Computed values

At the r2SCAN level, InScSr₃Sb₄ in #19 shows a unit-cell volume of 1263 Å³, a number of formula units Z of 4 and a volume per atom of 35.09 Å³.

At the r2SCAN level, Bi₃Pd₁₂Te in #123 shows a unit cell volume (16 atoms) of 275.0 Å³ and a volume per atom of 17.19 Å³.